r2SCAN+U gives Sr3CoTaO7 [I4mm] (remark: the magnetic order is undecided) a magnetic moment per formula unit of 0.00 μB.
DFT (PBE) predicts that V5Pt [P-3m1] has a total spin moment of 0.00 μB per formula unit.
DFT (PBEsol) predicts that GeTeU [I4/mmm] (remark: other calculations of this phase find no net moment) has a total magnetic moment of 1.78 μB/formula unit.
r2SCAN meta-GGA predicts that Lu3Y(BO3)4 [R3m] has a net magnetic moment of 0.00 μB/formula unit.
r2SCAN meta-GGA predicts that Au₃O₃Y [P2₁/m] (remark: the magnetic order is undecided) has a total magnetic moment per formula unit of 0.00 μB.
PBE+U predicts that Bi₂MnO₄ [P4/ncc] has a magnetic moment of 0.00 μB/formula unit.
r2SCAN meta-GGA gives AsCu₂KMn₂Se₂ [P4mm] a magnetic moment of 0.00 μB per formula unit.
r2SCAN meta-GGA predicts that Ta3GaC [Cmcm] has a total magnetization per formula unit of 0.00 μB.
r2SCAN meta-GGA gives Pb3O4 [P42/mbc] a net moment of 0.00 μB/formula unit.
r2SCAN meta-GGA gives CuDySn [P6₃mc] (remark: 4f moments left out) a total magnetization per formula unit of 0.00 μB.
PBE0 predicts that F₆TiTl₂ [P3̄m1] has a magnetic moment of 0.00 μB/formula unit.
r2SCAN meta-GGA gives BeLiN₅Si₃ [Cm] a magnetic moment of 0.00 μB/formula unit.
r2SCAN meta-GGA gives Fe14GaAl [Cmmm] a total magnetic moment of 35.95 μB/formula unit.
r2SCAN+rVV10 predicts that actinium oxide (Ac₂O₃) [P3̄m1] has a magnetic moment of 0.00 μB/formula unit.
r2SCAN+rVV10 predicts that BiInNb₄ [P4mm] has a total spin moment per formula unit of 0.00 μB.
DFT (PBEsol) predicts that CoNiPdPt [Pmmm] (remark: another spin order may be lower) has a total magnetic moment of 3.34 μB/formula unit.